{"compound": "In1 O6 Sb3", "space_group": "I-42m, tetragonal", "method": "r2SCAN+rVV10", "calculated energy gap [eV]": 2.45}